{"formula": "BaUCuAs3", "sg": "Cmcm", "xc": "r2SCAN+rVV10", "quadrupole coupling size (Cu) [MHz]": 4.11, "highest NQR line (Cu) [MHz]": 2.34}
{"formula": "NaMnGeF₅", "sg": "C2/c", "xc": "r2SCAN+U", "quadrupole coupling size (Mn) [MHz]": 22.3, "highest NQR line (Mn) [MHz]": 6.53, "field gradient Vzz (Ge) [×10²¹ V/m²]": -11.8, "field gradient's asymmetry (Ge)": 0.14, "quadrupole coupling size (Ge) [MHz]": 55.9, "highest NQR line (Ge) [MHz]": 9.31}
{"formula": "GdMg₂MnH₈", "sg": "P-3m1", "xc": "r2SCAN", "quadrupole coupling size (Mg) [MHz]": 2.51, "highest NQR line (Mg) [MHz]": 0.754, "field gradient Vzz (Mn) [×10²¹ V/m²]": 1.06, "field gradient's asymmetry (Mn)": 0.00, "quadrupole coupling size (Mn) [MHz]": 8.44, "highest NQR line (Mn) [MHz]": 2.53}
{"formula": "SrGa₂SiO₆", "sg": "C2/c", "xc": "r2SCAN", "quadrupole coupling size (Ga) [MHz]": 36.2, "highest NQR line (Ga) [MHz]": 19.9, "field gradient Vzz (Si) [×10²¹ V/m²]": 0.82, "field gradient's asymmetry (Si)": 0.99}
{"formula": "SrCu4Al4", "sg": "I4/m", "xc": "r2SCAN", "quadrupole coupling size (Cu) [MHz]": 26.4, "highest NQR line (Cu) [MHz]": 13.2, "field gradient Vzz (Al) [×10²¹ V/m²]": -1.58, "field gradient's asymmetry (Al)": 0.84, "quadrupole coupling size (Al) [MHz]": 5.60, "highest NQR line (Al) [MHz]": 1.52}
{"formula": "KNa₂Sn₂I₇", "sg": "Imm2", "xc": "r2SCAN+rVV10", "quadrupole coupling size (Na) [MHz]": 0.199, "highest NQR line (Na) [MHz]": 0.100, "field gradient Vzz (Sn) [×10²¹ V/m²]": 1.78, "field gradient's asymmetry (Sn)": 0.99}
{"formula": "Sc₅Ni₂Ge", "sg": "I4/mcm", "xc": "r2SCAN", "quadrupole coupling size (Ge) [MHz]": 2.88, "highest NQR line (Ge) [MHz]": 0.481}
{"formula": "Y₄CoZn", "sg": "C2/c", "xc": "r2SCAN", "quadrupole coupling size (Zn) [MHz]": 9.81, "highest NQR line (Zn) [MHz]": 2.69}
{"formula": "Ba2CuAl", "sg": "R3m", "xc": "r2SCAN+rVV10", "quadrupole coupling size (Al) [MHz]": 3.36, "highest NQR line (Al) [MHz]": 1.01}
{"formula": "Sc₃InO₂", "sg": "Pmmn", "xc": "r2SCAN", "quadrupole coupling size (O) [MHz]": 0.642, "highest NQR line (O) [MHz]": 0.193}
{"formula": "CsHoMnCl₆", "sg": "P312", "xc": "r2SCAN+U+rVV10", "quadrupole coupling size (Mn) [MHz]": 2.70, "highest NQR line (Mn) [MHz]": 0.809, "field gradient Vzz (Cl) [×10²¹ V/m²]": -4.43, "field gradient's asymmetry (Cl)": 0.60, "quadrupole coupling size (Cl) [MHz]": 8.74, "highest NQR line (Cl) [MHz]": 4.63}
{"formula": "CuInZrSe₃", "sg": "P2₁/m", "xc": "r2SCAN", "quadrupole coupling size (In) [MHz]": 35.9, "highest NQR line (In) [MHz]": 5.90, "field gradient Vzz (Zr) [×10²¹ V/m²]": -2.95, "field gradient's asymmetry (Zr)": 0.27, "quadrupole coupling size (Zr) [MHz]": 12.6, "highest NQR line (Zr) [MHz]": 3.72}
{"formula": "K₃NaZn₂Sn₂", "sg": "Pm", "xc": "r2SCAN", "quadrupole coupling size (Zn) [MHz]": 37.6, "highest NQR line (Zn) [MHz]": 11.2}
{"formula": "Mg₂Pt₂Ga", "sg": "C2/c", "xc": "r2SCAN", "quadrupole coupling size (Ga) [MHz]": 43.6, "highest NQR line (Ga) [MHz]": 22.1}
{"formula": "LaMn₂AmO₆", "sg": "Pmc2₁", "xc": "r2SCAN+U", "quadrupole coupling size (Mn) [MHz]": 5.97, "highest NQR line (Mn) [MHz]": 1.76}
{"formula": "K₄Al₃Si₃O₁₂", "sg": "P-43n", "xc": "r2SCAN", "quadrupole coupling size (O) [MHz]": 4.08, "highest NQR line (O) [MHz]": 1.22}
{"formula": "BHSe", "sg": "C2/m", "xc": "r2SCAN+rVV10", "quadrupole coupling size (H) [MHz]": 0.137, "highest NQR line (H) [MHz]": 0.103, "field gradient Vzz (Se) [×10²¹ V/m²]": -14.8, "field gradient's asymmetry (Se)": 0.57}
{"formula": "NiV2S4", "sg": "C2/m", "xc": "r2SCAN", "quadrupole coupling size (V) [MHz]": 1.86, "highest NQR line (V) [MHz]": 0.360}
{"formula": "Li₂BaSiS₄", "sg": "I-42m", "xc": "r2SCAN", "quadrupole coupling size (Ba) [MHz]": 13.5, "highest NQR line (Ba) [MHz]": 6.77, "field gradient Vzz (Si) [×10²¹ V/m²]": 0.028, "field gradient's asymmetry (Si)": 0.00, "field gradient Vzz (S) [×10²¹ V/m²]": 10.4, "field gradient's asymmetry (S)": 0.08}
{"formula": "BaPt₂CuZn₄", "sg": "R-3m", "xc": "r2SCAN", "quadrupole coupling size (Cu) [MHz]": 9.11, "highest NQR line (Cu) [MHz]": 4.55}
{"formula": "CaPd₆In", "sg": "P-6m2", "xc": "r2SCAN", "quadrupole coupling size (In) [MHz]": 13.6, "highest NQR line (In) [MHz]": 2.27}
{"formula": "Ba₂LaCu₆", "sg": "P6/mmm", "xc": "r2SCAN", "quadrupole coupling size (La) [MHz]": 40.7, "highest NQR line (La) [MHz]": 8.72, "field gradient Vzz (Cu) [×10²¹ V/m²]": 4.88, "field gradient's asymmetry (Cu)": 0.21, "quadrupole coupling size (Cu) [MHz]": 25.9, "highest NQR line (Cu) [MHz]": 13.1}
{"formula": "Cs₂CaCl₃F", "sg": "Immm", "xc": "r2SCAN+rVV10", "quadrupole coupling size (Ca) [MHz]": 4.71, "highest NQR line (Ca) [MHz]": 1.01, "field gradient Vzz (F) [×10²¹ V/m²]": 1.33, "field gradient's asymmetry (F)": 0.32}
{"formula": "SrPd2Ga3", "sg": "P6/mmm", "xc": "r2SCAN", "quadrupole coupling size (Pd) [MHz]": 19.4, "highest NQR line (Pd) [MHz]": 5.82, "field gradient Vzz (Ga) [×10²¹ V/m²]": -7.12, "field gradient's asymmetry (Ga)": 0.33, "quadrupole coupling size (Ga) [MHz]": 29.5, "highest NQR line (Ga) [MHz]": 15.0}
{"formula": "Ga₂CrPuO₈", "sg": "Cmmm", "xc": "r2SCAN+U", "quadrupole coupling size (Cr) [MHz]": 22.7, "highest NQR line (Cr) [MHz]": 13.1}
{"formula": "La₂AlGe₆", "sg": "C2/m", "xc": "r2SCAN", "quadrupole coupling size (Al) [MHz]": 5.07, "highest NQR line (Al) [MHz]": 1.36}
{"formula": "MnCu₄Ga", "sg": "Cmmm", "xc": "r2SCAN", "quadrupole coupling size (Ga) [MHz]": 5.15, "highest NQR line (Ga) [MHz]": 2.85}
{"formula": "Ba₂Au₂BiAs", "sg": "P-6m2", "xc": "r2SCAN+rVV10", "quadrupole coupling size (Bi) [MHz]": 487, "highest NQR line (Bi) [MHz]": 81.1, "field gradient Vzz (As) [×10²¹ V/m²]": -23.4, "field gradient's asymmetry (As)": 0.00, "quadrupole coupling size (As) [MHz]": 176, "highest NQR line (As) [MHz]": 88.1}
{"formula": "CaAu₅Ge₂", "sg": "Immm", "xc": "r2SCAN", "quadrupole coupling size (Ge) [MHz]": 37.3, "highest NQR line (Ge) [MHz]": 6.18}
{"formula": "Sr2CaZnN", "sg": "P4/mmm", "xc": "r2SCAN+rVV10", "quadrupole coupling size (Ca) [MHz]": 11.2, "highest NQR line (Ca) [MHz]": 2.40, "field gradient Vzz (Zn) [×10²¹ V/m²]": 0.43, "field gradient's asymmetry (Zn)": 0.00, "quadrupole coupling size (Zn) [MHz]": 1.26, "highest NQR line (Zn) [MHz]": 0.377}
{"formula": "VRuRhGa", "sg": "P4mm", "xc": "r2SCAN", "quadrupole coupling size (Ru) [MHz]": 18.9, "highest NQR line (Ru) [MHz]": 5.66, "field gradient Vzz (Rh) [×10²¹ V/m²]": -1.26, "field gradient's asymmetry (Rh)": 0.00, "field gradient Vzz (Ga) [×10²¹ V/m²]": -2.86, "field gradient's asymmetry (Ga)": 0.00}
{"formula": "Zr₄CuGa", "sg": "P4/mcc", "xc": "r2SCAN", "quadrupole coupling size (Cu) [MHz]": 8.13, "highest NQR line (Cu) [MHz]": 4.07, "field gradient Vzz (Ga) [×10²¹ V/m²]": 6.80, "field gradient's asymmetry (Ga)": 0.00, "quadrupole coupling size (Ga) [MHz]": 28.1, "highest NQR line (Ga) [MHz]": 14.1}